Compound & Symmetry & Functional & Remark & Net moment [μB/formula unit] \\
\hline
Mn2CuGe & P4/mmm, tetragonal & N12 & other calculations of this phase find no net moment & 4.87 \\